{"formula": "Ba2In2O5 (barium indate)", "sg": "C2/c", "xc": "r2SCAN", "bulk over shear modulus": 2.14, "longitudinal sound speed [km/s]": 5.13, "transverse sound speed [km/s]": 2.75, "mean sound speed [km/s]": 3.07, "Debye temperature [K]": 359, "minimum lattice thermal conductivity [W/(m K)]": 0.91}
{"formula": "La5Ru2", "sg": "C2/c", "xc": "linear response in r2SCAN", "electron-phonon coupling λ": 0.87}